1. orthorhombic GeO6Ti2 in C222, No. 21: DFT-PBE volume of the unit cell 348.5 Å³, number of atoms in the cell 18
2. SrAu2S2 in I41/amd: r²SCAN+rVV10 volume of the unit cell (20 atoms) 474.6 Å³
3. TiAuB in P-3m1: r²SCAN+rVV10 volume of the unit cell 77.40 Å³, number of atoms in the cell 6, volume per atom 12.90 Å³
4. orthorhombic Cu2O in Cmme, No. 67: r²SCAN+U+rVV10 volume of the unit cell (Z = 16) 621.6 Å³
5. trigonal ScYZr in P3m1, No. 156: DFT (LDA) volume of the unit cell 72.16 Å³, number of atoms in the cell 3
6. Ta3Te4 in P63/m: MACE-MPA-0 (machine-learned potential) volume of the unit cell 361.6 Å³, number of formula units Z 2, volume per atom 25.83 Å³
7. orthorhombic Pd2Th in Cmcm, No. 63: DFT-r2SCAN volume of the unit cell 248.6 Å³, number of formula units Z 4
8. AlNb2Ru3 in P4/mmm: PET-OMat-S (machine-learned potential) volume of the unit cell 91.53 Å³, number of atoms in the cell 6, volume per atom 15.26 Å³
9. cubic AsBa2LaO6 in Fm-3m, No. 225: DFT-PBEsol volume of the unit cell (Z = 4) 592.7 Å³
10. trigonal S5TeW2Zr in P3m1, No. 156: SCAN+rVV10 volume of the unit cell (Z = 1) 183.8 Å³
11. cubic Al2NiPt in Fm-3m, No. 225: DFT-r2SCAN volume of the unit cell 210.6 Å³, number of atoms in the cell 16, volume per atom 13.16 Å³
12. β-Cl3NY2 in C2/m, No. 12: DFT (LDA) volume of the unit cell (24 atoms) 497.8 Å³
13. cubic Hg2NaSr in Fm-3m, No. 225: PET-OMat-S (machine-learned potential) volume of the unit cell 479.4 Å³, number of atoms in the cell 16, volume per atom 29.96 Å³
14. hexagonal LaPd4Zn in P-6m2, No. 187: GAM volume of the unit cell (Z = 1) 117.8 Å³, volume per atom 19.63 Å³
15. tetragonal Gd2O5Se2Ti2 in I4/mmm, No. 139: DFT-r2SCAN volume of the unit cell (Z = 2) 352.2 Å³
16. orthorhombic Fe4O5 in Cmcm, No. 63: r²SCAN+D4 volume of the unit cell 354.2 Å³, number of formula units Z 4, volume per atom 9.840 Å³
17. tetragonal As4Cd2GeSn in I-4, No. 82: r²SCAN+D3(BJ)-ATM volume of the unit cell (16 atoms) 423.3 Å³
18. monoclinic AlBMn in C2/m, No. 12: HSE12s volume of the unit cell 120.3 Å³, number of atoms in the cell 12
19. rhombohedral InMg2N in R-3m, No. 166: DFT-r2SCAN volume of the unit cell (hexagonal axes, Z = 3) 203.7 Å³
20. Pr2Ti2O5S2 in I4/mmm: MACE-MPA-0 (machine-learned potential) volume of the unit cell (22 atoms) 356.1 Å³
21. alpha-P2Zn3 in P42/nmc, No. 137: DFT-PBE volume of the unit cell (Z = 8) 753.6 Å³
22. antifluorite Na2S in Fm-3m, No. 225: DFT-PBEsol volume of the unit cell 275.8 Å³, number of atoms in the cell 12
23. β-Sn in I41/amd, No. 141: SevenNet-0 (machine-learned potential) volume of the unit cell 115.2 Å³, number of atoms in the cell 4
24. trigonal AlNi2 in P-3m1, No. 164: PET-OMAD-S (machine-learned potential) volume of the unit cell 67.16 Å³, number of formula units Z 2